According to HSE06, BS (space group P-3m1) has a unit-cell volume (Z = 2) of 64.64 Å³.
At the MACE-MPA-0 (machine-learned potential) level, CsCu2Br3 (space group Cmcm) shows a volume of the unit cell of 767.3 Å³ and a number of atoms in the cell of 24.